With hybrid DFT (HSE06), we obtain for In3CrF6 (P4/mnc) a maximum absolute site-projected moment within Cr spheres of 2.44 Bohr magnetons.
With hybrid DFT (HSE06), we obtain for MgMn4O8 (R-3m) a maximum absolute site-projected moment within Mn spheres of 4.29 Bohr magnetons.
Calculations on CaTcO4 (I4_1/a) with hybrid DFT (HSE06) yield a maximum absolute site-projected moment within Tc spheres of 0.43 Bohr magnetons.
With hybrid DFT (HSE06), we obtain for MgMn3Cl8 (R-3m) a maximum absolute site-projected moment within Mn spheres of 4.50 Bohr magnetons.
Calculations on Sr4MnTiO8 (Cmmm) with hybrid DFT (HSE06) yield a maximum absolute site-projected moment within Mn spheres of 2.59 Bohr magnetons.
With hybrid DFT (HSE06), we obtain for K2Ni2CoO6 (C2/m) a maximum absolute site-projected moment within Co spheres of 0.98 Bohr magnetons, a maximum absolute site-projected moment within Ni spheres of 0.92 Bohr magnetons and a maximum absolute site-projected moment within O spheres of 0.12 Bohr magnetons.
With hybrid DFT (HSE06), we obtain for AcFe2Cl8 (P-1) a maximum absolute site-projected moment within Fe spheres of 3.94 Bohr magnetons and a maximum absolute site-projected moment within Cl spheres of 0.15 Bohr magnetons.
With hybrid DFT (HSE06), we obtain for CsCa(CO3)2 (C2/c) a maximum absolute site-projected moment within O spheres of 0.16 Bohr magnetons.
With hybrid DFT (HSE06), we obtain for Rb2GaTe3O12 (R-3m) a maximum absolute site-projected moment within O spheres of 0.14 Bohr magnetons.
Calculations on Cs3RbCo2Br8 (P-3m1) with hybrid DFT (HSE06) yield a maximum absolute site-projected moment within Co spheres of 2.60 Bohr magnetons.
With hybrid DFT (HSE06), we obtain for Na2CeVO4 (P2/m) a maximum absolute site-projected moment within V spheres of 2.14 Bohr magnetons.
With hybrid DFT (HSE06), we obtain for CaCo2F6 (P-31m) a maximum absolute site-projected moment within Co spheres of 2.66 Bohr magnetons.
With hybrid DFT (HSE06), we obtain for SrLaCu2O5 (P4/mmm) a maximum absolute site-projected moment within Cu spheres of 0.80 Bohr magnetons and a maximum absolute site-projected moment within O spheres of 0.39 Bohr magnetons.
Calculations on orthorhombic perovskite CeLuO3 with hybrid DFT (HSE06) yield a maximum absolute site-projected moment within Ce spheres of 0.93 Bohr magnetons.
Calculations on La4RhO7 (C2/m) with hybrid DFT (HSE06) yield a maximum absolute site-projected moment within Rh spheres of 0.64 Bohr magnetons.
Calculations on Ba7Fe5Ge2O20 (R-3m) with hybrid DFT (HSE06) yield a maximum absolute site-projected moment within Fe spheres of 3.94 Bohr magnetons and a maximum absolute site-projected moment within O spheres of 0.12 Bohr magnetons.
Calculations on Rb3CuBr5 (Ibam) with hybrid DFT (HSE06) yield a maximum absolute site-projected moment within Cu spheres of 0.62 Bohr magnetons.
With hybrid DFT (HSE06), we obtain for (NH4)2MoCl6 (C2/m) a maximum absolute site-projected moment within Mo spheres of 1.38 Bohr magnetons.
With hybrid DFT (HSE06), we obtain for KTlAgF6 (C2) a maximum absolute site-projected moment within Ag spheres of 0.63 Bohr magnetons.
Calculations on MnAs2O6 (P-31m) with hybrid DFT (HSE06) yield a maximum absolute site-projected moment within Mn spheres of 4.35 Bohr magnetons.
Calculations on Sr4CoMn2O9 (P1) with hybrid DFT (HSE06) yield a maximum absolute site-projected moment within Co spheres of 2.62 Bohr magnetons and a maximum absolute site-projected moment within Mn spheres of 2.57 Bohr magnetons.
With hybrid DFT (HSE06), we obtain for Na2AgCeBr8 (P-1) a maximum absolute site-projected moment within Ag spheres of 0.32 Bohr magnetons and a maximum absolute site-projected moment within Br spheres of 0.14 Bohr magnetons.
With hybrid DFT (HSE06), we obtain for Ag2UO2(PO4)2 (C2/m) a maximum absolute site-projected moment within Ag spheres of 0.55 Bohr magnetons.
With hybrid DFT (HSE06), we obtain for K2CeCuCl8 (P-1) a maximum absolute site-projected moment within Cu spheres of 0.66 Bohr magnetons.
Calculations on CeVBr6 (C2/m) with hybrid DFT (HSE06) yield a maximum absolute site-projected moment within V spheres of 1.88 Bohr magnetons and a maximum absolute site-projected moment within Ce spheres of 0.98 Bohr magnetons.
Calculations on Ce3W2N6 (I4/mmm) with hybrid DFT (HSE06) yield a maximum absolute site-projected moment within Ce spheres of 0.92 Bohr magnetons.
Calculations on KCdVBr6 (C2/c) with hybrid DFT (HSE06) yield a maximum absolute site-projected moment within V spheres of 1.84 Bohr magnetons.
With hybrid DFT (HSE06), we obtain for MgNi3F8 (R-3m) a maximum absolute site-projected moment within Ni spheres of 1.76 Bohr magnetons.
Calculations on PaU4O10 (I4/m) with hybrid DFT (HSE06) yield a maximum absolute site-projected moment within U spheres of 1.86 Bohr magnetons and a maximum absolute site-projected moment within Pa spheres of 0.17 Bohr magnetons.
With hybrid DFT (HSE06), we obtain for Ba3Fe2O5Br2 (I2_13) a maximum absolute site-projected moment within Fe spheres of 3.70 Bohr magnetons and a maximum absolute site-projected moment within O spheres of 0.21 Bohr magnetons.
With hybrid DFT (HSE06), we obtain for Mo(PO4)F (C2/m) a maximum absolute site-projected moment within Mo spheres of 1.07 Bohr magnetons.
Calculations on Nb2TeS3 (Pm) with hybrid DFT (HSE06) yield a maximum absolute site-projected moment within Nb spheres of 0.52 Bohr magnetons.